DFT results

r²SCAN run on rhombohedral La2PSe in R-3m finished: plasma energy in r2SCAN = 4.01 eV, resistivity at 300 K of a square wire 8 nm wide in r2SCAN = 44.5 μΩ cm, phonon-limited resistivity at 77 K by Ziman's formula in r2SCAN = 3.45 μΩ cm, rise of the phonon-limited resistivity with temperature at 300 K = 0.361 % per K, Drude lifetime of the electrons at 300 K in r2SCAN = 14.3 fs, ratio of the highest to the lowest resistivity by direction in r2SCAN = 1.19
r²SCAN run on cubic OsSi in Pm-3m finished: plasma energy in r2SCAN = 6.22 eV, phonon-limited resistivity at 77 K by Ziman's formula in r2SCAN = 0.75 μΩ cm, rise of the phonon-limited resistivity with temperature at 300 K in r2SCAN = 0.37 % per K, Drude lifetime of the electrons at 300 K in r2SCAN = 27.3 fs, ratio of the highest to the lowest resistivity by direction in r2SCAN = 1, phonon-limited resistivity at 300 K along the best direction in r2SCAN = 4.63 μΩ cm
r²SCAN run on tetragonal AuLaSb2 in P4/nmm finished: plasma energy in r2SCAN = 4.52 eV, resistivity at 300 K of a square wire 8 nm wide in r2SCAN = 57.9 μΩ cm, phonon-limited resistivity at 77 K by Ziman's formula in r2SCAN = 10.36 μΩ cm, rise of the phonon-limited resistivity with temperature at 300 K in r2SCAN = 0.34 % per K, Drude lifetime of the electrons at 300 K in r2SCAN = 5.2 fs, ratio of the highest to the lowest resistivity by direction in r2SCAN = 8.2
r²SCAN run on tetragonal Al3Rh4Mg in I4/mmm finished: plasma energy in r2SCAN = 4.98 eV, resistivity at 300 K of a square wire 8 nm wide in r2SCAN = 25.8 μΩ cm, phonon-limited resistivity at 77 K by Ziman's formula in r2SCAN = 0.30 μΩ cm, rise of the phonon-limited resistivity with temperature at 300 K in r2SCAN = 0.397 % per K, Drude lifetime of the electrons at 300 K in r2SCAN = 70.7 fs, ratio of the highest to the lowest resistivity by direction in r2SCAN = 1.05